Computed values

Cd$_{2}$SnSiAs$_{4}$ (I$\bar{4}$), negative charge carriers (e⁻) by r²SCAN+SOC (remark: The undoped crystal's own electrons and holes change the coefficient by 10 μV/K or more up to 10¹⁸ per cm³ at 900 K, and the second set's often at heavier doping and lower temperature too. Those values hang on the gap, and on giving electrons and holes the same relaxation time. r2SCAN usually makes a gap too narrow. HSE06 gives these bands a gap of 0.89 eV) → maximum power factor per unit relaxation time (PF/τ) at 300 K 0.82 ×10¹⁰ W/(m K² s), maximum power factor per unit relaxation time (PF/τ) at 600 K 2.3 ×10¹⁰ W/(m K² s), maximum power factor per unit relaxation time (PF/τ) at 900 K 7.1 ×10¹⁰ W/(m K² s)
Ag$_{3}$MoBr$_{6}$Cl$_{2}$ (C2/m) by r²SCAN+U+rVV10 → N_4d(E$_{F}$) of Ag in states/(eV·Ag atom) 0.78, N_4d(E$_{F}$) of Mo in states/(eV·Mo atom) 0.30, N_4p(E$_{F}$) of Br in states/(eV·Br atom) 0.71, N_3p(E$_{F}$) of Cl in states/(eV·Cl atom) 0.60
BeSiAsP (Cc), at a temperature of 300 K by DFT-r2SCAN → phonon thermal conductivity 76 W/(m·K), κ$_{lat}$ without phonon-isotope scattering 77 W/(m·K), phonon thermal conductivity κ$_{ph}$ in grains of size 100 nm 19 W/(m·K), lattice thermal diffusivity 42 mm²/s, isochoric volumetric heat capacity 1.83 MJ/(m³ K), specific-heat-weighted anharmonic phonon linewidth in percent of frequency 0.26
AlB2-type YSi₂(101̄1)/tetragonal Cu₂ZnGeS₄(001) interface by r²SCAN+rVV10 (remark: this method failed a lab check: work of separation) → work of separation 0.904 J m⁻²
Cu(C$_{2}$SO$_{4}$F$_{3}$)$_{2}$·4H$_{2}$O (P$\bar{1}$) by DFT-HSE06 → largest magnitude of the magnetisation integrated over one Cu-centred atomic sphere 0.78 μB
La$_{3}$LuO$_{6}$ (P3m1), at a pressure of 15 GPa by r²SCAN-L → calculated E$_{g}$^dir 4.085 eV
LaZnGa$_{4}$ (P6/mmm) by DFT-r2SCAN → ρλ figure of merit along the worst transport axis 28.5 ×10⁻¹⁶ Ω m²
filled skutterudite Co$_{4}$SnSb$_{12}$ by DFT-r2SCAN → DOS at E$_{F}$ with SOC 0.34 per eV per atom
Ca$_{3}$Pd$_{2}$Ga$_{4}$ (C2/m) by DFT-r2SCAN → ε′(633 nm) -7.7, imaginary permittivity ε″ at 633 nm 16
La3Mg2Au3Sn (Amm2), (010) surface, ending in Au over La by DFT-r2SCAN → electron work function 3.32 eV
CsKSiTe$_{2}$S (P$\bar{1}$) by r²SCAN+rVV10 → average net Bader charge per Cs atom 0.79 e, average net Bader charge per K atom 0.81 e, average net Bader charge per Si atom 1.69 e, average net Bader charge per Te atom -0.94 e, average net Bader charge per S atom -1.42 e
Ca2H2Te (I4/mmm) by r²SCAN shifted to the HSE06 gap → refractive index for 589 nm light polarised normal to the c axis 2.56, RI at 589 nm (along c) 2.60